Simulation summary

crystal  space group  expt.  theory  bulk modulus B_0 [GPa]
Zn5SeTe4  R3m  -  DFT-PBEsol  52
Mn2Ti3Nb(PO4)6  R3  -  r2SCAN+U  132
Y3GaS6  Cmc21  -  DFT-r2SCAN  69
RbTlP  C2/m  -  PET-MAD-S 1.6 (machine-learned potential)  25
tetragonal Nb5Ge3  -  -  DFT-r2SCAN  190
Tb2Hf2O7  Fd-3m  -  DFT-r2SCAN  186
indium(III) phosphide  P42/mnm  InP (cubic, F-43m): bulk modulus 71 GPa  DFT-PBEsol  61
CuAgAl2  Cmcm  -  DFT-r2SCAN  105
ZrPdSi  Pnma  -  DFT-r2SCAN  172
V2Co3Pt3  Pmmm  -  DFT-r2SCAN  201
LaPdGaN  P4/nmm  -  DFT-r2SCAN  122
YV2Al4  I4/mmm  -  MACE-MPA-0 (machine-learned potential)  104
Au2GeBi2  P-1  -  SevenNet-l3i5 (machine-learned potential)  55
TiNb2WN4  Pmm2  -  DFT-PBEsol  346
CrNb3Se6  P6322  -  DFT-r2SCAN  72
Si3GeS8  P1  -  rVV10  20
HfSHCl  R3m  -  rev-vdW-DF2  52
IrPtCu2Al4  P3m1  -  PET-OMat-S (machine-learned potential)  145
Sr2YZrO6  P21/c  -  DFT-r2SCAN  127
CsInSb4  Pnma  -  r2SCAN+rVV10  24
PrCo2B2  I4/mmm  -  DFT-r2SCAN  149
Ba2AgAl2  C2/c  -  DFT-r2SCAN  32
Ca2NiPtGa  Imm2  -  DFT-PBEsol  78
MgTi  P4/nmm  -  DFT-r2SCAN  64